Computed values

Ti4Os5Al (P4/mmm) by DFT (r2SCAN) => shear modulus of elasticity 140 GPa, Young's modulus 357 GPa
Ca2Ni3PtSi4 (P-4m2) by DFT (r2SCAN) => optical absorption per unit volume of a small spherical particle in water between 400 and 700 nm 26 μm²/μm³, optical absorption per unit volume of a small spherical particle in water between 700 and 1350 nm 5.6 μm²/μm³